Compound  Symmetry  Method  abs. cross section per particle volume (small sphere in water, 400–700 nm) [μm²/μm³]  abs. cross section per particle volume (small sphere in water, 700–1350 nm) [μm²/μm³]
Zr4AlSi  #124  r2SCAN  17  5.7